Simulation summary

Task: estimate the r2SCAN+rVV10 with HSE06 band edges result for BaS3(001) (P-42_1m) covered by Ba2ZrS4(001) (I4/mmm).
Answer: valence band offset Ev(Ba2ZrS4) − Ev(BaS3) 1.81 eV and conduction band offset Ec(Ba2ZrS4) − Ec(BaS3) 0.717 eV